Compound	Symmetry	System	Theory	Result
BiBO₃	Pna2₁	-	r2SCAN	electrons per atom (filled shells, O 2p) 4.9; band centre from the valence band top (filled shells, O 2p) -2.90 eV
C6H4CdN4S2	P21/m	-	r²SCAN+rVV10	electron mass (at 11° from [10−1]) 2.8 m_e; electron mass (at 22° from the normal to the bc plane) 7.2 m_e; electron mass (along b) 12 m_e
Sc7Sn3N2	Cmmm	-	r2SCAN	net moment 0.07 μB per atom
YNiAl₃ (100)	Pnma	outermost layer Y, subsurface Al	r2SCAN	surface energy 1.69 J/m²